Simulation summary

| Crystal | Symmetry | Case | Method | Remark | Result |
|---|---|---|---|---|---|
| Sn2Sb2Te4S | P-3m1 | electrons | HSE06+SOC | - | maximum S²σ/τ at 300 K for abs(S) ≥ 100 μV/K 1.9 ×10¹⁰ W/(m K² s) |
| InSr | Fdd2 | electrons | HSE06+SOC | - | max. power factor/τ (T = 300 K) 16 ×10¹⁰ W/(m K² s); max. power factor/τ (T = 600 K) 38 ×10¹⁰ W/(m K² s); max. power factor/τ (T = 900 K) 48 ×10¹⁰ W/(m K² s) |
| C-type Lu2O3 | - | electrons | r2SCAN+SOC | - | max. power factor/τ (T = 300 K) 2.7 ×10¹⁰ W/(m K² s); max. power factor/τ (T = 600 K) 7.4 ×10¹⁰ W/(m K² s); max. power factor/τ (T = 900 K) 13 ×10¹⁰ W/(m K² s) |
| ZnGeAsP | I212121 | holes | HSE06+SOC | - | max. power factor/τ (T = 300 K) 9.9 ×10¹⁰ W/(m K² s); max. power factor/τ (T = 600 K) 34 ×10¹⁰ W/(m K² s); max. power factor/τ (T = 900 K) 67 ×10¹⁰ W/(m K² s) |
| TbAs | Fm-3m | electrons | HSE06 | - | max. power factor/τ (T = 300 K) 2.0 ×10¹⁰ W/(m K² s); max. power factor/τ (T = 600 K) 7.7 ×10¹⁰ W/(m K² s); max. power factor/τ (T = 900 K) 16 ×10¹⁰ W/(m K² s) |
| CsB9H14 | P-1 | electrons | HSE06+SOC | - | max. power factor/τ (T = 300 K) 7.5 ×10¹⁰ W/(m K² s); max. power factor/τ (T = 600 K) 11 ×10¹⁰ W/(m K² s); max. power factor/τ (T = 900 K) 11 ×10¹⁰ W/(m K² s) |
| InHf2C MAX phase | P63/mmc | holes | r2SCAN+SOC | The undoped crystal's own electrons and holes change the coefficient by 10 μV/K or more up to 10²¹ per cm³ at 300 K, up to 10²¹ at 600 K and up to 10²¹ at 900 K, and the second set's often at heavier doping and lower temperature too. Those values hang on the overlap, and on giving electrons and holes the same relaxation time. r2SCAN can close a real gap | max. power factor/τ (T = 600 K) 0.98 ×10¹⁰ W/(m K² s); max. power factor/τ (T = 900 K) 2.9 ×10¹⁰ W/(m K² s) |
| wurtzite CdS | - | holes | HSE06+SOC | - | maximum S²σ/τ at 300 K for abs(S) ≥ 100 μV/K 11 ×10¹⁰ W/(m K² s) |
| SnBeN2 | Pna21 | holes | HSE06+SOC | - | max. power factor/τ (T = 300 K) 10 ×10¹⁰ W/(m K² s); max. power factor/τ (T = 600 K) 32 ×10¹⁰ W/(m K² s); max. power factor/τ (T = 900 K) 57 ×10¹⁰ W/(m K² s) |
| Cr2MgSrO8 | P-3m1 | electrons | HSE06+SOC | The electrons are so heavy that they may hop rather than move in bands, which the calculation assumes | max. power factor/τ (T = 300 K) 18 ×10¹⁰ W/(m K² s); max. power factor/τ (T = 600 K) 18 ×10¹⁰ W/(m K² s); max. power factor/τ (T = 900 K) 16 ×10¹⁰ W/(m K² s) |
| PrLi3Sb2 | P-3m1 | electrons | r2SCAN+SOC | The undoped crystal's own electrons and holes change the coefficient by 10 μV/K or more up to 10²⁰ per cm³ at 300 K, up to 10²⁰ at 600 K and up to 10²⁰ at 900 K, and the second set's often at heavier doping and lower temperature too. Those values hang on the overlap, and on giving electrons and holes the same relaxation time. r2SCAN can close a real gap. In the DFT code and without spin-orbit coupling, HSE06 gives these bands a gap of 0.07 eV | max. power factor/τ (T = 300 K) 8.8 ×10¹⁰ W/(m K² s); max. power factor/τ (T = 600 K) 31 ×10¹⁰ W/(m K² s); max. power factor/τ (T = 900 K) 59 ×10¹⁰ W/(m K² s) |
| ULi6O6 | R-3m | holes | r2SCAN+SOC | - | max. power factor/τ (T = 300 K) 7.0 ×10¹⁰ W/(m K² s); max. power factor/τ (T = 600 K) 18 ×10¹⁰ W/(m K² s); max. power factor/τ (T = 900 K) 22 ×10¹⁰ W/(m K² s) |
| Ba2Al2O5 | Imma | holes | HSE06+SOC | - | max. power factor/τ (T = 300 K) 26 ×10¹⁰ W/(m K² s); max. power factor/τ (T = 600 K) 39 ×10¹⁰ W/(m K² s); max. power factor/τ (T = 900 K) 41 ×10¹⁰ W/(m K² s) |
| MgSeO3·2H2O | P21/c | electrons | HSE06+SOC | - | max. power factor/τ (T = 300 K) 7.1 ×10¹⁰ W/(m K² s); max. power factor/τ (T = 600 K) 16 ×10¹⁰ W/(m K² s); max. power factor/τ (T = 900 K) 19 ×10¹⁰ W/(m K² s) |
| Sn2Ca6NF | Fm-3m | electrons | HSE06+SOC | - | max. power factor/τ (T = 300 K) 4.8 ×10¹⁰ W/(m K² s); max. power factor/τ (T = 600 K) 13 ×10¹⁰ W/(m K² s); max. power factor/τ (T = 900 K) 22 ×10¹⁰ W/(m K² s) |